{"compound": "Pt3Ir3Hf2", "space_group": "Pmmm, orthorhombic", "method": "DFT (r2SCAN)", "C11 [GPa]": 436, "C12 [GPa]": 190, "C13 [GPa]": 206, "C22 [GPa]": 437, "C23 [GPa]": 202, "C33 [GPa]": 427}